Computed values

Compound	Space group	Case	Functional	Remark	Result
hexagonal Hf₃RhPd₂Ga₃	P6̄, no. 174	-	r2SCAN	-	interband imaginary permittivity ε″ at 0.5 eV 8.7; interband imaginary permittivity ε″ at 0.75 eV 9.0; interband imaginary permittivity ε″ at 1 eV 22; interband imaginary permittivity ε″ at 1.25 eV 30; interband imaginary permittivity ε″ at 1.5 eV 26; interband imaginary permittivity ε″ at 2 eV 26
BaMg2Bi2	I4/mmm	-	r2SCAN+rVV10	-	E_f -0.8 eV/atom
orthorhombic RhPt₅In₂	Pbam, no. 55	-	r2SCAN	-	worst-axis ρ0λ 11.2 ×10⁻¹⁶ Ω m²
cubic Mn₂Rh₂O₇	Fd3̄m, no. 227	-	r2SCAN+U	-	real part ε1 of the complex permittivity for 633 nm light -0.77; imaginary permittivity ε″ at 633 nm 5.1
monoclinic SrAg₂SiSTe₃	Cm, no. 8	-	HSE06	-	lowest ω_opt(Γ) (< 0 if imaginary) 20.74 cm-1
tetragonal GaAlN₂	I4̄2d, no. 122	aluminum-on-gallium antisite defect (AlGa), under the most favorable growth conditions for the defect	r2SCAN with HSE06 band edges	-	defect formation energy E^f for a mid-gap Fermi level -0.01 eV
hexagonal Sc₄SnSiC₂	P6̄m2, no. 187	-	r2SCAN	metallic, and in good metals electrons carry most of the heat	K/G 1.42; longitudinal acoustic velocity 6.97 km s⁻¹; transverse speed of sound 4.20 km s⁻¹; mean sound velocity vm 4.65 km s⁻¹; Debye temperature (ΘD) 535 K; minimum lattice thermal conductivity 1.3 W/(m·K)
RhZn2Al6	P-62m	-	r2SCAN	-	DOS at EF 0.31 per eV per atom
rhombohedral ZnAl₁₀O₁₆	R3m, no. 160	at T = 600 K	r2SCAN	-	a-axis κph within one 100 nm crystallite 7.8 W/(m·K); κL ∥ b (within one 100 nm grain) 7.8 W/(m·K); c-axis lattice thermal conductivity of a single 100 nm grain 5.5 W/(m·K)
monoclinic Fe₂CoPt₂	C2/m, no. 12	-	r2SCAN	-	absolute local spin moment on Fe including SOC 3.21 μB; absolute local spin moment on Co including SOC 2.00 μB; absolute local spin moment on Pt including SOC 0.36 μB; total spin magnetization with SOC 8.72 μB per formula unit
orthorhombic CuGeO₃	-	-	r2SCAN+U	-	E_f -1.5 eV/atom
L12 TiIr3	Pm-3m	-	PBEsol	-	density of electronic states g(E) within roughly 0.4 eV on either side of the Fermi level 0.702 states/eV per atom
triclinic C₁₂H₂₆N₈O₁₀Pt	P1̄, no. 2	-	r2SCAN+rVV10	-	DOS effective mass md* of the conduction band 4.1 m_e; effective density of states in the conduction band at room temperature 2.1e+20 cm^-3; E_CB2 − E_CB1 0.16 eV; effective hole mass 13 m_e; m*_DOS,h 11 m_e; effective DOS Nv (T = 300 K) 9.4e+20 cm^-3
monoclinic Ag₃(AsO₄)₂	P2₁/c, no. 14	at T = 300 K	r2SCAN	-	lattice thermal conductivity along the a axis 1.6 W/(m·K); b-direction phonon thermal conductivity kph 1.4 W/(m·K); c-axis lattice thermal conductivity 1.8 W/(m·K)
orthorhombic BaP₁₀	Cmc2₁, no. 36	barium vacancy (VBa)	r2SCAN with HSE06 band edges	further charges may be stable	no. of unpaired electrons for defect charge 0 2; no. of unpaired electrons for defect charge -1 1; no. of unpaired electrons for defect charge -2 0.00
Ti4AgSi4	C2/m	-	r2SCAN	-	calculated band gap 0.0 eV
trigonal Ca₃TeSe₂	P3̄m1, no. 164	-	r2SCAN+rVV10 shifted to the HSE06 gap	-	refractive index extrapolated to infinite wavelength 2.32; ion-clamped dielectric constant 5.40; refractive index n (λ = 589 nm) 2.46; double refraction at long wavelengths 0.002; Δn(589 nm) 0.003; direct absorption onset at α = 1 μm⁻¹ 3.21 eV
tetragonal Na₃WH₈	I4̄2m, no. 121	-	HSE06	-	max abs(m) in W atomic spheres 0.28 μB
tetragonal MnRh₂Al₃	P4/mmm, no. 123	(001) in-plane biaxial strain of +1.5%	r2SCAN	without LO-TO splitting	highest optical phonon frequency at Γ 396 cm-1
YCo6As4	P-6m2	-	r2SCAN	-	Vzz(Y) -3.78 ×10²¹ V/m²; Y-site field-gradient asymmetry parameter 0.09
cubic Pd₃Sn(100)/cubic RbF(100) interface	-	-	r2SCAN+rVV10	-	shortest distance across the interface 2.73 angstrom; interfacial dipole shift 2.03 eV
CdI2-type SiS₂	-	scheme: MBD, parts: layers	HSE06+MBD (on r2SCAN+D3's structures)	-	HSE06+MBD exfoliation energy 12.7 meV/Å^2
monoclinic CoO₂	C2/m, no. 12	-	r2SCAN+U+rVV10	-	TN 45 K; MFA critical temperature Tc 73 K; Curie–Weiss θ -90 K; magnon energy bandwidth 41 meV; maximum spin-wave velocity 15 km s⁻¹; lowest magnon velocity 4.9 km s⁻¹
Rb2W2O7	P21/c	-	r2SCAN	-	maximum polar LO phonon wavenumber 921 cm-1
K2ZrWN4	I-4	-	r2SCAN	-	number of electrons in occupied 3p states per K atom 6.0; centre of gravity of the occupied K 3p states with respect to the top of the valence band -13.33 eV; number of electrons in occupied 4d states per Zr atom 2.2; centre of gravity of the occupied Zr 4d states with respect to the top of the valence band -2.46 eV; number of electrons in occupied 5d states per W atom 3.5; centre of gravity of the occupied W 5d states with respect to the top of the valence band -3.35 eV
chalcopyrite AgInS2	I-42d	Ag migration by the vacancy mechanism, charge: 1, path: the easiest	HSE06 on a learned potential's paths	-	diffusion energy barrier 0.60 eV
orthorhombic ZrIrPdCu	Pmmm, no. 47	-	r2SCAN	-	L* (CIELAB colour) 84; a* -1; b* -1; chroma C* 1
tetragonal ScTi₂ZnC	P4/mmm, no. 123	-	r2SCAN	-	worst-axis ρ0λ 23.0 ×10⁻¹⁶ Ω m²
monoclinic GaWMoO₆	Pc, no. 7	-	r2SCAN+U and HSE06	-	maximum polar LO phonon wavenumber 821 cm-1
hexagonal Y₃HfBi₅	P6₃/mcm, no. 193	-	r2SCAN+rVV10	-	E_f -0.8 eV/atom
Pd3O4	Cmmm	-	PBEsol	-	density of electronic states g(E) within roughly 0.4 eV on either side of the Fermi level 0.456 states/eV per atom; highest Γ-point phonon frequency of the simulation cell 547.2 cm-1
Ca2Nb2O7	P-1	at 600 K	r2SCAN	-	third-order force as a percentage of the second-order force for classical thermal displacements 22; percent 4-phonon contribution to τ⁻¹ of heat-carrying phonons 17; 100 × κC/(κP + κC) 42